## rutile iridium oxide, -1.2% equibiaxial strain in (001)
LDA results
mean density of states in a window of roughly ±0.2 eV centred on E_F: 0.461 states/eV per atom

## Fe4NiPtB6 in Amm2, #38, 1/1 superlattice
PBEsol results
largest atomic spin magnetic moment: 0.851 μ_B

## AlH3 (aluminum hydride) in R-3c, #167, +1% equibiaxial strain in (10-10)
MACE-MPA-0 (machine-learned potential) results
strain energy E_s: 0.665 meV per atom
⟨σ_∥⟩ (tension positive): 1.169 GPa

## Nb2C (diniobium carbide) in P-3m1, #164
r2SCAN results
elastic constant C33: 446.0 GPa
elastic constant C44: 78.29 GPa
unscreened plasma energy averaged over polarisation directions: 3.104 eV
intraband plasma energy for polarisation parallel to the basal plane: 3.009 eV
intraband plasma energy for polarisation parallel to the c axis: 3.286 eV
direction-averaged resistivity scaling figure of merit (ρ_0λ): 25.47 10⁻¹⁶ Ω m²